Computed values

compound & symmetry & system & method & band gap by G0W0 from r2SCAN with spin-orbit coupling [eV] & splitting of the conduction edge between the spins by G0W0 from r2SCAN with spin-orbit coupling [eV] & margin from the conduction edge up to the lowest empty d level by G0W0 from r2SCAN with spin-orbit coupling [eV] \\
\hline
CaCuO$_{2}$ & P4/mmm, tetragonal & start: r²SCAN & spin-polarised G0W0@r2SCAN (with r2SCAN+U's spin-orbit coupling added) & 1.68 & 0.00 & 0.00 \\